- fluorite-type SnO$_{2}$: PBEsol (remark: doubtful) conventional cell volume (Z = 4) 132.0 Å³, volume per atom 11.00 Å³